a learned potential, harmonic, at constant volume, without any electrons' part, on a structure that the potential relaxed and DFT didn't predicts that SrCa2P2 [P-3m1, No. 164] has a harmonic heat capacity at 298 K by a learned potential of 116.0 J/(mol K).
a learned potential, harmonic, at constant volume, without any electrons' part, on a structure that the potential relaxed and DFT didn't predicts that Sc3AlC4 [Immm] has a harmonic heat capacity at 298 K by a learned potential of 143.2 J/(mol K).
PET-MAD, harmonic, at constant volume, on a structure that the potential relaxed and DFT didn't predicts that Sr4O3 [P4/nmm, No. 129] has a harmonic heat capacity at 298 K by a learned potential of 159.6 J/(mol K).
PET-MAD, harmonic, at constant volume, on a structure that the potential relaxed and DFT didn't gives MgGa2GeO6 [P2/c, No. 13] a harmonic heat capacity at 298 K by a learned potential of 181 J/(mol K).
PET-OMat, harmonic, at constant volume, on a structure that the potential relaxed and DFT didn't gives PdInF5 [C222_1, No. 20] a harmonic heat capacity at 298 K by a learned potential of 154.7 J/(mol K).
PET-MAD, harmonic, at constant volume, on a structure that the potential relaxed and DFT didn't predicts that Ir2PdGe [Cm, No. 8] has a harmonic heat capacity at 298 K by a learned potential of 95.6 J/(mol K).
a learned potential, harmonic, at constant volume, without any electrons' part, on a structure that the potential relaxed and DFT didn't predicts that Y2CrO6 [I-42m] has a harmonic heat capacity at 298 K by a learned potential of 169.2 J/(mol K).
a learned potential, harmonic, at constant volume, without any electrons' part, on a structure that the potential relaxed and DFT didn't predicts that MnGe3S8F48 [C2/m, No. 12] has a harmonic heat capacity at 298 K by a learned potential of 1128 J/(mol K).
PET-MAD, harmonic, at constant volume, on a structure that the potential relaxed and DFT didn't predicts that CuPdTe3 [P-3m1, No. 164] has a harmonic heat capacity at 298 K by a learned potential of 121.0 J/(mol K).
PET-MAD, harmonic, at constant volume, on a structure that the potential relaxed and DFT didn't predicts that Mg2Ga2PN5 [Pna2_1, No. 33] has a harmonic heat capacity at 298 K by a learned potential of 164 J/(mol K).
a learned potential, harmonic, at constant volume, without any electrons' part, on a structure that the potential relaxed and DFT didn't predicts that Li16Mn7ZrTe8O48 [R3, No. 146] has a harmonic heat capacity at 298 K by a learned potential of 1416 J/(mol K).
PET-MAD, harmonic, at constant volume, on a structure that the potential relaxed and DFT didn't predicts that Sc2MoN4 [Pnma, No. 62] has a harmonic heat capacity at 298 K by a learned potential of 126.0 J/(mol K).
a learned potential, harmonic, at constant volume, without any electrons' part, on a structure that the potential relaxed and DFT didn't predicts that HfBi [Cmcm, No. 63] has a harmonic heat capacity at 298 K by a learned potential of 48.8 J/(mol K).
a learned potential, harmonic, at constant volume, without any electrons' part, on a structure that the potential relaxed and DFT didn't gives BiGaO3 [Pmc2_1, No. 26] a harmonic heat capacity at 298 K by a learned potential of 98.5 J/(mol K).
PET-MAD, harmonic, at constant volume, on a structure that the potential relaxed and DFT didn't predicts that NiSc2O5 [C2/m, No. 12] has a harmonic heat capacity at 298 K by a learned potential of 144.0 J/(mol K).
PET-MAD, harmonic, at constant volume, on a structure that the potential relaxed and DFT didn't gives AlTi3N5 [C2/m, No. 12] a harmonic heat capacity at 298 K by a learned potential of 156.6 J/(mol K).
a learned potential, harmonic, at constant volume, without any electrons' part, on a structure that the potential relaxed and DFT didn't gives Ni3Ge2 [Pnma] a harmonic heat capacity at 298 K by a learned potential of 116.0 J/(mol K).
a learned potential, harmonic, at constant volume, without any electrons' part, on a structure that the potential relaxed and DFT didn't predicts that KNa2SrFe2P3O12 [C2/c, No. 15] has a harmonic heat capacity at 298 K by a learned potential of 374 J/(mol K).
PET-MAD, harmonic, at constant volume, on a structure that the potential relaxed and DFT didn't gives Pt3S2 [Pmmm, No. 47] a harmonic heat capacity at 298 K by a learned potential of 111.0 J/(mol K).
PET-MAD, harmonic, at constant volume, on a structure that the potential relaxed and DFT didn't predicts that Cu2Pd3Te4 [R-3m, No. 166] has a harmonic heat capacity at 298 K by a learned potential of 218.7 J/(mol K).
PET-MAD, harmonic, at constant volume, on a structure that the potential relaxed and DFT didn't gives BaPd3Si5 [R3m, No. 160] a harmonic heat capacity at 298 K by a learned potential of 202.5 J/(mol K).
a learned potential, harmonic, at constant volume, without any electrons' part, on a structure that the potential relaxed and DFT didn't gives Sc3BeB5 [P-62m, No. 189] a harmonic heat capacity at 298 K by a learned potential of 148.5 J/(mol K).
a learned potential, harmonic, at constant volume, without any electrons' part, on a structure that the potential relaxed and DFT didn't predicts that ScGeNbN4 [P4_1, No. 76] has a harmonic heat capacity at 298 K by a learned potential of 123.2 J/(mol K).
PET-MAD, harmonic, at constant volume, on a structure that the potential relaxed and DFT didn't gives HfRu2Se6 [Pm] a harmonic heat capacity at 298 K by a learned potential of 210.6 J/(mol K).